## Li₂PdPt (P-6m2, no. 187)
r2SCAN results
net magnetic moment: 0.00 μB per formula unit

## Na2Nb2TeS3 (P3m1)
r2SCAN results
net magnetic moment: 0.00 μB per formula unit

## Fe3Pt12Al (P4/mmm)
HISS results
remark: not the ground state
net moment: 17.15 μB/formula unit

## TlCu₄Se₃ (Pnnm, no. 58)
r2SCAN results
total spin moment: 0.00 μB/formula unit

## LuBiO₄ (P2/c, no. 13)
r2SCAN results
net magnetic moment: 0.00 μB/formula unit

## Sc₂CI₂ (P-3m1, no. 164)
r²SCAN+D4 results
net magnetic moment: 0.00 μB per formula unit

## TiVF₆ (I4/mmm, no. 139)
PBEsol results
magnetic moment: 0.00 μB/formula unit

## In₁₆Nb₁₅ReO₄₈ (R3, no. 146)
r²SCAN+rVV10 results
remark: the magnetic order is undecided
magnetic moment: 2.96 μB/formula unit

## D8m pentamolybdenum trisilicide
revPBE+D3 results
net magnetic moment: 0.00 μB per formula unit

## Ag₂MgGeO₄ (I-4, no. 82)
r²SCAN+rVV10 results
magnetic moment: 0.00 μB/formula unit

## cubic perovskite BaMoO₃
r²SCAN+rVV10 results
total magnetic moment: 0.00 μB per formula unit

## Nb4Co4Si7 (I4/mmm)
r2SCAN results
net magnetic moment: 0.00 μB per formula unit

## RbLaPt₄ (P-3m1, no. 164)
r²SCAN+rVV10 results
total magnetic moment: 0.00 μB per formula unit

## Sc₂Rh₅SiB₂ (P4/mbm, no. 127)
r2SCAN results
magnetic moment per formula unit: 0.00 μB

## V₆W₂Al (C2/m, no. 12)
r2SCAN results
total spin moment per formula unit: 0.00 μB

## TiIrAl (P6₃/mmc, no. 194)
PBE results
total spin moment: 0.00 μB/formula unit

## calcium diantimonide (P4/nmm, no. 129)
r2SCAN results
total spin moment: 0.00 μB/formula unit

## Sc3AsTe3 (I4132)
r2SCAN results
magnetic moment: 0.00 μB per formula unit

## LiLu2CH3 (P63/mmc)
r2SCAN results
total spin moment per formula unit: 0.00 μB

## CoPd₅Te₄ (C2, no. 5)
r2SCAN results
total magnetic moment: 0.00 μB per formula unit

## brunogeierite (iron orthogermanate)
PBEsol results
remark: other calculations of this phase find no net moment
magnetic moment: 8.00 μB/formula unit

## rhodochrosite (manganese(II) carbonate) (R-3c, no. 167)
PBEsol results
remark: in its own antiferromagnetic order
total spin moment: 0.00 μB/formula unit

## Cs2NaYH3F3 (P4/mmm)
r2SCAN results
magnetic moment: 0.00 μB per formula unit

## YPtP (P-6m2, no. 187)
r2SCAN results
magnetic moment per formula unit: 0.00 μB

## Cu3Al15TeS23 (P1)
r²SCAN+rVV10 results
magnetic moment: 0.00 μB/formula unit

## CsCaVF₆ (Imma, no. 74)
r2SCAN results
net magnetic moment: 0.00 μB per formula unit

## Ruddlesden-Popper cesium tetrachlorocadmate
r2SCAN results
total spin moment: 0.00 μB/formula unit

## Bi2WO6 (C2/m)
HSE06+D3 results
total magnetic moment per formula unit: 0.00 μB

## AlSbTeO₆ (P312, no. 149)
r²SCAN+D4 results
total spin moment per formula unit: 0.00 μB

## Eu₂Mg (I4/mcm, no. 140)
PBE results
magnetic moment: 15.14 μB/formula unit

## CuMnO₂ (P-1, no. 2)
TASK results
net moment: 0.00 μB/formula unit

## BN4S4F3 (P21/c)
r²SCAN+rVV10 results
total magnetic moment: 0.00 μB/formula unit